DFT results

* tetragonal Mg1 Pt2 Sb2 Zr1 (space group I-42d, No. 122): HSE06+SOC intrinsic a-axis conductivity per unit relaxation time (σa/τ) at T = 300 K 6.7e-05 ×10¹⁸ per Ω m s, intrinsic a-axis conductivity per unit relaxation time (σa/τ) at T = 600 K 0.017 ×10¹⁸ per Ω m s, intrinsic a-axis conductivity per unit relaxation time (σa/τ) at T = 900 K 0.17 ×10¹⁸ per Ω m s, intrinsic electrical conductivity in the c direction divided by the relaxation time at 300 K 0.00014 ×10¹⁸ per Ω m s, intrinsic electrical conductivity in the c direction divided by the relaxation time at 600 K 0.028 ×10¹⁸ per Ω m s, intrinsic electrical conductivity in the c direction divided by the relaxation time at 900 K 0.22 ×10¹⁸ per Ω m s
* trigonal S2 Se4 Sn2 Zr1 (space group P3m1, No. 156), uniaxially strained by -2.4% along [0001]: HSE06+D3(BJ) theoretical Eg^dir 1.541 eV, strain energy Es 1.943 meV per atom, tension-positive uniaxial stress -1.136 GPa
* Ba4Al6O12Te (space group I-43m): HSE (remark: doubtful) harmonic average of the effective mass of holes over crystal directions 2.257 m_0
* orthorhombic Eu2 Li1 O4 Sm1 (space group Pnma, No. 62): r²SCAN bulk-to-shear modulus ratio 1.64, longitudinal sound velocity vL 4.90 km s⁻¹, transverse speed of sound 2.84 km s⁻¹, average sound velocity 3.15 km s⁻¹, θ_Debye 387 K, lower limit of lattice thermal conductivity 1.0 W m-1 K-1